At the r2SCAN level, NiCu in R-3m shows a log moment slope with log volume of 1.36 and a hydrostatic bulk modulus of 186 GPa.
At the r2SCAN level, Ti5VRh4 intermetallic in #123 shows a log moment slope with log volume of 3.61 and a hydrostatic bulk modulus of 183 GPa.
According to r2SCAN+U, La3MgTi4O12 (lanthanum magnesium titanium oxide) in #1 has a log moment slope with log volume of 0.62 and a hydrostatic bulk modulus of 167 GPa.
According to r2SCAN, Sc2Fe3Ge (scandium iron germanide) in #194 has a log moment slope with log volume of 0.98 and a hydrostatic bulk modulus of 120 GPa.
According to r2SCAN, Ti2V3W2 intermetallic in #166 has a log moment slope with log volume of 2.29 and a hydrostatic bulk modulus of 174 GPa.
According to r2SCAN, La2CuPtO6 (lanthanum copper platinum oxide) in #12 has a log moment slope with log volume of 0.18 and a hydrostatic bulk modulus of 142 GPa.
Measurements on CrTe (P63/mmc) find a bulk modulus of 45.2 GPa. At the r2SCAN level, NiAs-type chromium monotelluride in #194 shows a log moment slope with log volume of 0.27 and a hydrostatic bulk modulus of 65.3 GPa.
According to r2SCAN, Ti3Co4In intermetallic in #166 has a log moment slope with log volume of 2.00 and a hydrostatic bulk modulus of 160 GPa.
At the r2SCAN level, Co2TiSi (cobalt titanium silicide) in #225 shows a log moment slope with log volume of 1.29 and a hydrostatic bulk modulus of 217 GPa.
At the r2SCAN level, Ce6Pd6P17 (cerium palladium phosphide) in #217 shows a log moment slope with log volume of 0.14 and a hydrostatic bulk modulus of 94.5 GPa.
According to r2SCAN+U, thulium nickelate (TmNiO3) in #14 (remark: 4f moments left out) has a log moment slope with log volume of 1.12 and a hydrostatic bulk modulus of 202 GPa.
At the r2SCAN level, SmCdTl in P63/mmc (remark: 4f moments left out) shows a log moment slope with log volume of -2.45 and a hydrostatic bulk modulus of 59.3 GPa.